Computed values

r2SCAN+rVV10 gives Si7C6Ge (R3m, #160) (P = 1 GPa) (remark: doubtful: the cell's symmetry or starting geometry may have kept it from a lower structure) an average volume per atom of 11.6 Å³/atom. r2SCAN meta-GGA gives Sr2TiSiO6 (Pna2_1, #33) (spin-paired calculation) a ρ of 4.28 g/cm^3 and a cohesive energy per atom of 6.28 eV atom⁻¹. r2SCAN meta-GGA gives Tm4Mn4Sn7 (I4/mmm, #139) (remark: metallic, and in good metals electrons carry most of the heat) a K/G of 1.48, a speed of longitudinal sound waves of 3.95 km s⁻¹, a transverse sound velocity of 2.35 km s⁻¹, a mean sound speed of 2.60 km s⁻¹, a θD of 276 K and a lower limit of lattice thermal conductivity of 0.61 W/m-K. PET-MAD-S 1.6 (machine-learned potential) gives rhombohedral Al4C3 (biaxial ε∥ = -2%, (10-10) plane) a strain energy Es of 9.843 meV per atom and an average in-plane stress (tensile positive) of -7.022 GPa. r2SCAN meta-GGA predicts that TiNb3C4 (Cmmm, #65) has a L* of 67, an a* of 4, a b* coordinate in CIELAB colour space of 1 and a C* of 4. Measurements on KCl (Fm-3m) find a cohesive energy of 3.23 eV per atom (fcc). AFQMC on cohesion (with the RPA's size correction) gives rock-salt KCl (Fm-3m) an AFQMC cohesive energy of 3.384 eV atom⁻¹ and a fraction of the cohesive energy due to electron correlation of 24 %. r2SCAN meta-GGA predicts that Pd6AuZn5 (Immm, #71) has a resistivity–mean free path product along the worst axis of 17.9 ×10⁻¹⁶ Ω m². HSE06 hybrid DFT gives Ra2AcTaO6 (C2/m, #12) a theoretical smallest valence-to-conduction band separation at the same k-point of 5.12 eV, a theoretical band gap including spin-orbit coupling of 4.93 eV and a theoretical direct gap Eg,dir with spin-orbit coupling included of 4.95 eV.